Computed values

* Sc$_{2}$AlN$_{3}$ (P$\bar{3}$m1): PBE unit cell volume 62.91 Å³, number of atoms in the cell 6, volume per atom 10.49 Å³
* Ge$_{3}$Sn (R3m): PBEsol unit cell volume (hexagonal axes) 309.1 Å³, number of formula units Z 3